Compound & Symmetry & Functional & Result \\
\hline
WSn$_{2}$ & P6$_{2}$22, #180 & DFT-LDA & volume of the unit cell (9 atoms) 168.7 Å³ \\
RuAuZnSn & F$\bar{4}$3m, #216 & OFR2 & cell volume (Z = 4) 257.9 Å³ \\
Zr$_{2}$SnC MAX phase & - & DFT (PBE) & unit cell volume 145.3 Å³; number of atoms in the cell 8; volume per atom 18.16 Å³ \\
ThO2 & Fm-3m & r²SCAN0 & volume of the unit cell 173.9 Å³; number of atoms in the cell 12 \\
BiOF & R-3m & HSE06 hybrid DFT & unit cell volume (hexagonal axes) 280.6 Å³; number of atoms in the cell 18; volume per atom 15.59 Å³ \\
CuSbSn & P4/nmm, #129 & PET-OMat-S (machine-learned potential) & volume of the unit cell (6 atoms) 140.6 Å³; volume per atom 23.43 Å³ \\
Rb2HgPb & Cmcm & r2SCAN meta-GGA & unit cell volume 688.0 Å³; number of atoms in the cell 16 \\
TlBiTeSe & C2/m, #12 & DFT (PBE) & unit cell volume (Z = 4) 530.9 Å³ \\
UPO & P4/nmm, #129 & SevenNet-l3i5 (machine-learned potential) & volume of the unit cell (6 atoms) 85.76 Å³ \\
K$_{2}$PdS$_{2}$ & Cmc2$_{1}$, #36 & PET-OMat-S (machine-learned potential) & volume of the unit cell (Z = 4) 511.8 Å³ \\
PdCu$_{5}$Sn$_{2}$ & Pmm2, #25 & DFT (PBEsol) & conventional cell volume 113.3 Å³; number of atoms in the cell 8 \\
Sc$_{2}$CoIn & P4/mmm, #123 & r²SCAN+rVV10 & unit-cell volume 75.52 Å³; number of formula units Z 1 \\
Hf$_{2}$Mo$_{2}$C$_{3}$ & C2/m, #12 & r2SCAN meta-GGA & unit cell volume (14 atoms) 178.1 Å³ \\
Co$_{2}$N & Pbcn, #60 & HSEsol & unit cell volume 101.3 Å³; number of atoms in the cell 12 \\
MgS & Cmc2$_{1}$, #36 & PET-OMAD-S (machine-learned potential) & unit-cell volume 180.3 Å³; number of formula units Z 4 \\
Nb$_{2}$MnSi$_{6}$ & C222, #21 & DFT (PBEsol) & unit-cell volume (18 atoms) 244.7 Å³ \\
LiSbSiO$_{4}$ & P2$_{1}$, #4 & r²SCAN+U & unit cell volume 190.3 Å³; number of atoms in the cell 14 \\
baddeleyite-type TiO$_{2}$ & P2$_{1}$/c, #14 & SevenNet-l3i5 (machine-learned potential) & volume of the conventional unit cell 119.2 Å³; number of atoms in the cell 12 \\
CuNiF$_{6}$ & R$\bar{3}$, #148 & r2SCAN meta-GGA & unit cell volume (hexagonal axes, Z = 3) 260.2 Å³; volume per atom 10.84 Å³ \\
ordered Mg$_{0.5}$Hg$_{0.5}$ & Pm$\bar{3}$m, #221 & r2SCAN meta-GGA & volume of the conventional unit cell (2 atoms) 41.08 Å³; volume per atom 20.54 Å³ \\
BaPtSc$_{2}$O$_{5}$ & P4/mbm, #127 & r2SCAN meta-GGA & unit cell volume (18 atoms) 224.3 Å³ \\
LuScSi2O7 & C2 & MACE-MPA-0 (machine-learned potential) & unit cell volume 269.8 Å³; number of formula units Z 2; volume per atom 12.26 Å³ \\
La$_{4}$AgAu$_{3}$Si$_{4}$ & Imm2, #44 & DFT (PBEsol) & unit cell volume (Z = 2) 543.0 Å³; volume per atom 22.62 Å³ \\
LiNbRhAl & F-43m & MS0 & unit cell volume 227.1 Å³; number of atoms in the cell 16 \\